Simulation summary

Q: What does r2SCAN+rVV10 with HSE06 band edges give for a S vacancy defect (Vac_S) in emplectite (BiCuS2) (Wyckoff 4c, x = 0.38, y = 0.25, z = 0.68, in the chemical potential limit that most favors the defect) (remark: further charges may be stable)?
A: The formation energy with the Fermi level at midgap is 1.48 eV.

Q: What does r2SCAN with HSE06 band edges give for an O vacancy defect (Vac_O) in PZT 75/25 (I4mm) (8d (0.24, 0, 0.82), at the defect's most favourable chemical potentials) (remark: further charges may be stable; The perfect crystal gains by a distortion that a defect or a carrier set off in the larger supercell, so it is probably unstable at 0 K, and these numbers are for the undistorted form)?
A: The formation energy with the Fermi level at midgap is 0.21 eV.

Task: estimate the r2SCAN with HSE06 band edges result for O on P's site in ZnSnAsP (I212121) (in the growth that favours it most).
Answer: formation energy with the Fermi level at midgap 2.02 eV

Q: What does r2SCAN+rVV10 with HSE06 band edges give for a Cl vacancy defect (Vac_Cl) in Cd2AsCl2 (P2_1/c) (4e (0.42, 0.2, 0.92), under optimal growth conditions for forming this defect)?
A: The formation energy with the Fermi level at midgap is 0.96 eV.

Task: estimate the r2SCAN with HSE06 band edges result for a Sn-for-As substitution (Sn_As) in CaGa2As2 (R-3m) (optimal growth conditions for forming the defect).
Answer: formation energy with the Fermi level at midgap 0.25 eV

Q: What does r2SCAN+rVV10 with HSE06 band edges give for a N-for-P substitution (N_P) in zincblende indium phosphide (F-43m) (optimal growth conditions for forming the defect)?
A: The formation energy with the Fermi level at midgap is 1.53 eV.

Task: estimate the r2SCAN with HSE06 band edges result for a F-for-O substitution (F_O) in Sr2Zr7O16 (R-3) (18f position, fractional coordinates 0.01, 0.28, 0.96, synthesis conditions most favouring the defect) (remark: further charges may be stable).
Answer: formation energy with the Fermi level at midgap -1.04 eV

Task: estimate the r2SCAN+rVV10 with HSE06 band edges result for a F-for-Se substitution (F_Se) in Mg3TeSe2 (Cc) (4a (0.39, 0.25, 0.63), allowed μi giving the lowest defect ΔHf).
Answer: formation energy with the Fermi level at midgap 1.16 eV

Task: estimate the r2SCAN with HSE06 band edges result for a F-for-O substitution (F_O) in InSiO3 (P-31m) (optimal growth conditions for forming the defect).
Answer: formation energy with the Fermi level at midgap 0.20 eV

Q: What does r2SCAN with HSE06 band edges give for a Zr-for-Sm substitution (Zr_Sm) in Pb2SmAl3O8 (Pn-3m) (optimal growth conditions for forming the defect) (remark: further charges may be stable; The perfect crystal gains by a distortion that a defect or a carrier set off in another calculation, so it is probably unstable at 0 K, and these numbers are for the undistorted form)?
A: The formation energy with the Fermi level at midgap is 0.10 eV.

Q: What does r2SCAN with HSE06 band edges give for K on Ba's site in BaZn(CO3)F2 (P63/m) (in the growth that favours it most) (remark: further charges may be stable)?
A: The formation energy with the Fermi level at midgap is -0.51 eV.

Q: What does r2SCAN with HSE06 band edges give for an Al-for-Zn substitution (Al_Zn) in CuZn2GaS4 (I-42m) (optimal growth conditions for forming the defect)?
A: The formation energy with the Fermi level at midgap is 0.30 eV.